Calculated properties

r2SCAN predicts that rhombohedral ordered Zr₀.₅Ti₀.₅N in R3̄m, No. 166 has a zero-point volume expansion of 0.67 % of volume, a volume V at T = 300 K of 10.90 Å³ per atom, a mass density at 300 K of 6.37 g/cm3, a static bulk modulus of 268 GPa, a K(T = 0 K) of 262 GPa and a K(T = 300 K) of 258 GPa. r2SCAN predicts that epsilon-Fe2N-type ditungsten carbide has a zero-point volume expansion of 0.40 % of volume, a volume V at T = 300 K of 12.56 Å³ per atom, a mass density at 300 K of 16.73 g/cm3, a static bulk modulus of 353 GPa, a K(T = 0 K) of 347 GPa and a K(T = 300 K) of 342 GPa. Measurements on W2C (hexagonal) find a density of 17.15 g/cm³ (X-ray).